orthorhombic CaO3Ru (Pnma, no. 62); r2SCAN; slope of ln(magnetic moment) vs. ln(volume): 0.04; bulk modulus B: 193 GPa
orthorhombic CFe2PY (Cmcm, no. 63); r2SCAN; slope of ln(magnetic moment) vs. ln(volume): 1.67; bulk modulus B: 135 GPa
triclinic FeMn2MoO6 (P1, no. 1); r2SCAN+U; slope of ln(magnetic moment) vs. ln(volume): 0.16; bulk modulus B: 157 GPa
NiNb3S6 (P6322); r2SCAN; slope of ln(magnetic moment) vs. ln(volume): 0.59; bulk modulus B: 84.7 GPa
triclinic Cr2CuMn3O24P6 (P1, no. 1); r2SCAN+U; slope of ln(magnetic moment) vs. ln(volume): 0.36; bulk modulus B: 145 GPa
BaSr2FeO5 (Immm); r2SCAN+U; slope of ln(magnetic moment) vs. ln(volume): 0.25; bulk modulus B: 108 GPa
tetragonal MnRh2V (P4/mmm, no. 123); r2SCAN; slope of ln(magnetic moment) vs. ln(volume): 1.78; bulk modulus B: 173 GPa
orthorhombic Pd5Zn (Cmmm, no. 65); r2SCAN; slope of ln(magnetic moment) vs. ln(volume): 7.06; bulk modulus B: 176 GPa
rhombohedral O12SbSc6 (R-3, no. 148); r2SCAN; slope of ln(magnetic moment) vs. ln(volume): 0.27; bulk modulus B: 161 GPa
trigonal Al2Au4Ti3 (P-3m1, no. 164); r2SCAN; slope of ln(magnetic moment) vs. ln(volume): 1.24; bulk modulus B: 144 GPa
tetragonal ordered Y3In0.5Al0.5 (P4/mmm, no. 123); r2SCAN; slope of ln(magnetic moment) vs. ln(volume): 1.22; bulk modulus B: 49.0 GPa
hexagonal CrSb2Ti6 (P-62m, no. 189); r2SCAN; slope of ln(magnetic moment) vs. ln(volume): 6.60; bulk modulus B: 104 GPa